DFT results

## alpha-GaN, F-vacancy pair (F(i)–V(Ga))
HSE06 results
remark: v_Ga–F_i can rearrange into a lower defect; F_i can rearrange into a lower defect
complex binding energy for V(Ga)[0] + F(i)[1+] -> (V(Ga)–F(i))[1+] (positive if bound): 3.30 eV
complex binding energy for V(Ga)[0] + F(i)[1-] -> (V(Ga)–F(i))[1-] (positive if bound): 2.07 eV
complex binding energy for V(Ga)[1-] + F(i)[1-] -> (V(Ga)–F(i))[2-] (positive if bound): 1.52 eV

## β-Ga2O3 (C2/m, No. 12), Zr-C pair (Zr(Ga)–C(O))
HSE06 results
complex binding energy for Fermi energy at mid-gap (positive if bound): -1.26 eV
complex binding energy for Fermi energy at the conduction band edge (positive if bound): 0.71 eV
complex binding energy for neutral defects (positive if bound): 0.29 eV

## baddeleyite-type HfO2, N-Mg pair (N(O)–Mg(Hf))
HSE06 results
remark: the host may rearrange around N_O(+3)
complex binding energy for Mg(Hf)[2-] + N(O)[3+] -> (Mg(Hf)–N(O))[1+] (positive if bound): 2.83 eV